DFT results

TaCuGaAl (space group Pmmm, no. 47) by DFT-r2SCAN → N(E<sub>F</sub>) 0.23 per eV per atom
CuNb<sub>4</sub>S<sub>8</sub> (space group P6<sub>3</sub>/mmc, no. 194) by DFT-r2SCAN → N(E<sub>F</sub>) 0.54 per eV per atom